* InLaTe2 [R-3m, no. 166]: r²SCAN+rVV10 formation energy -1.2 eV/atom
* Cu2CdHfSe4 [Ama2]: SG4 (remark: doubtful: it includes the strain energy of another functional's geometry) formation energy -0.5 eV/atom
* InMg4Ba2Ge3 [P-4m2, no. 115]: DFT-r2SCAN formation energy -0.5 eV/atom
* TaKCs2Po4 [I-42m, no. 121]: r²SCAN+rVV10 formation energy -0.7 eV/atom
* ZnRbAs [P4/nmm, no. 129]: N12 formation energy -0.3 eV/atom
* ZnAlF5 [C2/c]: DFT-r2SCAN formation energy -3.3 eV/atom
* SnV [P2_13, no. 198]: BEEF-vdW formation energy 0.1 eV/atom
* B2 TiNi [Pm-3m]: r²SCAN+rVV10 formation energy -0.3 eV/atom; vs lab value: formation enthalpy -67 kJ/mol, or -0.347 eV/atom (B2)